First-principles data

formula & symmetry & system & method & remark & formation energy with the Fermi level at midgap [eV] \\
\hline
monoclinic YScO₂Se & P2₁/m & vacancy on the Y sublattice, in the growth that favours it most & r2SCAN with HSE06 band edges & further charges may be stable & 1.89 \\
tetragonal MgZnTe₂ & P4̄m2 & Li substituting for Zn, in the growth that favours it most & r2SCAN+rVV10 with HSE06 band edges & further charges may be stable & 0.02 \\
Na2Ca3B5O8(SO4)2(OH)2Cl & C2/c & Ca vacancy, site 4e at 0 0.39 0.25, in the growth that favours it most & r2SCAN with HSE06 band edges & - & 0.47 \\
Tb2Ti2O5S2 & I4/mmm & N on S's site, in the growth that favours it most & r2SCAN with HSE06 band edges & - & 2.81 \\